## orthorhombic distrontium germanide
r²SCAN results
me*[010]: 0.15 mₑ
effective mass of electrons along the crystallographic a axis: 0.57 mₑ
me* along c: 0.63 mₑ

## Sr3InO (Pm-3m)
r²SCAN results
frequency of the lowest Γ-point optical mode (negative values denote imaginary frequencies): 82.24 cm⁻¹

## zinc iodate (P21), absolute temperature 300 K
r²SCAN results
frequency at 50% cumulative lattice thermal conductivity: 39 cm⁻¹
frequency at 90% cumulative lattice thermal conductivity: 112 cm⁻¹

## orthorhombic PdSe2 (Pbca)
r2SCAN+rVV10 results
mass density: 6.69 g/cm³
energy above the convex hull of competing phases: 9 meV per atom
cohesive energy: 3.60 eV per atom
lab value: density 6.77 g/cm³ (distorted pyrite-type orthorhombic)

## AgBS2 (I-42d)
r²SCAN results
remark: signs depend on the cell's orientation
electronic contribution to the Pockels coefficient r41: -1.34 pm/V
electronic contribution to the Pockels coefficient r63: -1.22 pm/V

## TlTmS2 (R-3m), conduction electrons
HSE results
Seebeck coefficient at 300 K and a carrier concentration of 1e+18 cm⁻³: -566 uV/K
Seebeck coefficient at 300 K and a carrier concentration of 1e+19 cm⁻³: -368 uV/K
Seebeck coefficient at 300 K and a carrier concentration of 1e+20 cm⁻³: -180 uV/K
Seebeck coefficient at 300 K and a carrier concentration of 1e+21 cm⁻³: -49 uV/K

## Y2ZnNiO6 (R-3)
r2SCAN+U results
rigidity modulus: 56.9 GPa
elastic modulus (E): 153 GPa
transverse contraction ratio: 0.35
mass density: 6.18 g/cm³
bulk modulus (K): 169 GPa
universal anisotropy index A^U: 1.6

## RbKSe (F-43m)
GGA-PBEsol results
bulk modulus K: 16 GPa

## copper aluminium ditelluride (I-42d)
r2SCAN+rVV10 results
bulk modulus K: 59 GPa

## Zr2AgAu (P4mm)
r²SCAN results
C11: 175 GPa
C12: 102 GPa
C13: 103 GPa
C33: 181 GPa
C44: 75.0 GPa
C66: 74.1 GPa

## PdSO4 (C2/c), interstitial Li, in the growth that favours it most
r2SCAN with HSE06 band edges results
remark: further charges may be stable
energy of defect formation with the Fermi level at the gap centre: 1.22 eV

## Hg2OsF8 (P-1)
r²SCAN results
nearest-neighbour Os–F distance: 1.89 angstrom
nearest-neighbour Hg–F distance: 2.27 angstrom

## SrSiN2 (P21/c), O_N, at (0.29, 0.09, 0.92) on a 4e lattice site
r2SCAN with HSE06 band edges results
(1+/1-) transition level above the valence band: 3.09 eV
(1+/1-) transition level below the conduction band: 0.98 eV

## HfTa3Mo4 (P4/mmm)
r²SCAN results
remark: metallic, and in good metals electrons carry most of the heat
Pugh ratio (K/G): 3.92
vl: 4.64 km s⁻¹
shear wave velocity: 2.03 km s⁻¹
Debye-averaged speed of sound: 2.29 km s⁻¹
Debye characteristic temperature: 265 K
minimum phonon thermal conductivity: 0.73 W/mK

## Ti2Co2Pt (P4/mbm)
r²SCAN results
size of the spin moment per cobalt atom with spin-orbit interaction included: 1.07 μ_B

## Fr3Mn2O8 (R-3m)
r²SCAN results
mean atomic spin moment of manganese including its induced spin density: 0.50 μ_B

## ordered Sr0.25Ca0.75Te (Cmmm), V_Sr
r2SCAN+rVV10 with HSE06 band edges results
(1-/2-) double acceptor level above the valence band: 0.57 eV
(1-/2-) double acceptor level below the conduction band: 1.74 eV

## PZT 25/75 (I4mm), (310) surface, half a plane of O termination above Pb, from the bulk band edges
r²SCAN results
E_vac − E_CBM: 3.06 eV

## Sr6FeTi3O14 (P4mm)
r2SCAN+U results
average QTAIM charge of Sr: 1.61 e
average QTAIM charge of Fe: 1.95 e
average QTAIM charge of Ti: 2.37 e
average QTAIM charge of O: -1.33 e

## MgInBi2 (P4/mmm)
r2SCAN+rVV10 results
C11: 64.2 GPa
C12: 40.7 GPa
C13: 39.3 GPa
C33: 43.5 GPa
C44: 11.3 GPa
C66: 1.9 GPa

## trilithium niobate (I-43m), Nb_Li
r2SCAN with HSE06 band edges results
remark: further charges may be stable
number of unpaired electrons in the +4 charge state: 0.00
number of unpaired electrons in the +3 charge state: 1
number of unpaired electrons in the +2 charge state: 0.00
number of unpaired electrons in the +1 charge state: 1
number of unpaired electrons in the -1 charge state: 1
number of unpaired electrons in the -2 charge state: 0.00

## Cs3RbCu2As2 (Pm)
r2SCAN+rVV10 results
average electron effective mass: 0.42 mₑ

## C13H9ClN2O4 (P-1)
r2SCAN+rVV10 results
average QTAIM atomic volume of C: 9.1 Å^3
average QTAIM atomic volume of H: 5.0 Å^3
average QTAIM atomic volume of O: 16.5 Å^3
average QTAIM atomic volume of N: 13.3 Å^3
average QTAIM atomic volume of Cl: 28.3 Å^3

## MnGeTe3 (R-3), (0001) surface
r²SCAN results
workfunction: 5.13 eV